With MPB, on r2SCAN+rVV10 with the gap of HSE06, we obtain for hafnium tin sulfide (HfSnS₃) (Pnma, No. 62) a least pitch of two waveguides at 1310 nm of 1084 nm.